When NaAgZnSiS4 (Pc) is calculated with r2SCAN+rVV10, the volume of the unit cell (16 atoms) is 340.2 Å³. When L12 Ni3In is calculated with rVV10, the volume of the conventional unit cell (4 atoms) is 53.31 Å³. We ran PBEsol on Ru4NiPdAl4 (Amm2) and found that its volume of the unit cell (20 atoms) is 263.1 Å³ and its volume per atom is 13.16 Å³. When CoNiAl2 (P21) is calculated with PBEsol, the volume of the unit cell is 95.04 Å³ and the number of atoms in the cell is 8. When Mn2Ru4Al3In3 (I4/mmm) is calculated with r2SCAN (remark: doubtful: two programs disagree under PBEsol), the cell volume is 367.1 Å³ and the number of formula units Z is 2. When Fe3GaSb2 (P6/mmm) is calculated with PBEsol, the cell volume (6 atoms) is 96.57 Å³. We ran r2SCAN on AlCu (P21/m) and found that its cell volume (4 atoms) is 53.17 Å³ and its volume per atom is 13.29 Å³. When Fe3Ni (C2/m) is calculated with EAM (force field), the volume of the conventional unit cell is 92.21 Å³ and the number of atoms in the cell is 8. We ran r2SCAN on AlSn2GeC3N (Pm) and found that its unit cell volume is 109.0 Å³, its number of formula units Z is 1 and its volume per atom is 13.63 Å³. When MoVSn2S8 (C2/m) is calculated with MACE-MPA-0 (machine-learned potential), the volume of the conventional unit cell (Z = 2) is 524.5 Å³. We ran PET-OMat-S (machine-learned potential) on Ag2Sc4BiAsSe4 (C222) and found that its unit cell volume (24 atoms) is 711.7 Å³ and its volume per atom is 29.66 Å³. When Ti2AuCu (P4mm) is calculated with SCAN, the conventional cell volume is 61.39 Å³ and the number of atoms in the cell is 4.